Calculated properties

With the RPA on a reaction (on r²SCAN's orbitals), we obtain for NaCaNiH$_6$ (F-43m) a reaction energy for H$_2$ release in the random phase approximation of -0.20 eV per molecule.